Calculated properties

Task: estimate the r2SCAN result for W2MoC3 (space group No. 8).
Answer: mean distance from Mo to its 6 nearest neighbours 2.201 Å